Sn2OF2 [#12] was studied in r²SCAN+rVV10, where its second-order elastic constant C46 equals 2.0 GPa.
Within r²SCAN, BaSF6 [#5] (remark: elastically unstable) is found to have a second-order elastic constant C11 of 65.6 GPa, a second-order elastic constant C12 of 29.7 GPa, a second-order elastic constant C13 of 26.9 GPa, a second-order elastic constant C22 of 47.6 GPa, a second-order elastic constant C23 of 20.1 GPa and a second-order elastic constant C33 of 34.7 GPa.
La4Pt3Zn [Pmm2] was studied in r²SCAN, where its second-order elastic constant C44 equals 25.3 GPa, its second-order elastic constant C55 equals 9.6 GPa and its second-order elastic constant C66 equals 20.7 GPa.
Within r²SCAN, Cu6BaTe6Se [#3] is found to have a second-order elastic constant C46 of -1.2 GPa.